DFT results

PBEsol+DMFT at 600 K with a fixed double counting, paramagnetic gives cubic CoSeS in P2_13 (double counting: fixed, kelvin: 600) a band gap of the paramagnetic state from DMFT of 0.0 eV, a ratio of the DMFT effective mass to the band mass of 2.7, a coefficient of the T-linear electronic heat capacity per formula unit in DMFT of 19.5 mJ/(mol K²), a largest long-time local moment (z component, paramagnetic DMFT) of 0.8 Bohr magnetons and a largest instantaneous local magnetic moment along one axis from DMFT of 1.52 Bohr magnetons. HSE06 gives monoclinic CsPb2GaO6 in C2/m a calculated direct gap Eg^dir of 3.02 eV. PET-OMat-S (machine-learned potential) predicts that tetragonal MoPdSi2 in P4/mmm has a bulk modulus B0 of 170 GPa. r2SCAN+U gives Co3TeO6 in R3 a D_calc of 6.15 g cm⁻³.